{"formula": "As2 Ce1 Na2", "sg": "P-3m1", "xc": "r²SCAN + SOC", "r2SCAN gap with the coupling [eV]": 0.71}
{"formula": "Ag1 Br4 Mg1 Na1", "sg": "Imma", "xc": "r²SCAN + SOC", "r2SCAN gap with the coupling [eV]": 3.14}
{"formula": "C4H4CdN10", "sg": "Pbcn", "xc": "r²SCAN + SOC", "r2SCAN gap with the coupling [eV]": 1.21}
{"formula": "LaGaPoO6", "sg": "P-31c", "xc": "r²SCAN + SOC", "r2SCAN gap with the coupling [eV]": 2.42}
{"formula": "K1 O15 P5 Pb2", "sg": "Pc", "xc": "r²SCAN + SOC", "r2SCAN gap with the coupling [eV]": 4.41}
{"formula": "Ag1 Nb1 Rb2 S4", "sg": "Fddd", "xc": "r²SCAN + SOC", "r2SCAN gap with the coupling [eV]": 2.48}
{"formula": "Pb3 S4 Sb2 Te2", "sg": "R-3m", "xc": "r²SCAN + SOC", "r2SCAN gap with the coupling [eV]": 0.09}
{"formula": "S1 Se1 Sn1 Sr1", "sg": "Pmm2", "xc": "r²SCAN + SOC", "r2SCAN gap with the coupling [eV]": 0.32}
{"formula": "Ba2InSe4", "sg": "P-1", "xc": "r²SCAN + SOC", "r2SCAN gap with the coupling [eV]": 1.37}
{"formula": "Na1 S4 Y1 Zr1", "sg": "P2/m", "xc": "r²SCAN + SOC", "r2SCAN gap with the coupling [eV]": 1.44}
{"formula": "Mg1 Rb2 Sn1", "sg": "Cmcm", "xc": "r²SCAN + SOC", "r2SCAN gap with the coupling [eV]": 0.43}
{"formula": "RbCuS", "sg": "Pnma", "xc": "r²SCAN + SOC", "r2SCAN gap with the coupling [eV]": 1.93}